formula; space group; system; experiment; method; electronic heat capacity coefficient [mJ/(mol K²)]
C1 V2; P-3m1; -; VC0.5 (alloy, orthorhombic, Pbcn): Sommerfeld coefficient 2.27 mJ/(mol K²); PBEsol+DMFT; 3.102
Os4FeGa5; P4/mmm; +1.6% biaxial strain in the (110) plane, other dimensions held; -; PBEsol+DMFT; 33.94